First-principles data

CdSnS2 (space group R-3m) by r2SCAN+rVV10 => E_form -0.57 eV per atom
HgAg2SiTe4 (space group Pc) by r²SCAN => E_form -0.14 eV per atom